Calculated properties

According to r²SCAN, Hf4CN in Imma has a B0 of 163 GPa.